DFT results

According to HSE, a zinc–selenium divacancy (VZn–VSe) in zinc-blende ZnSe (remark: shallow levels aren't counted) has a most negative stable charge state of -2 e.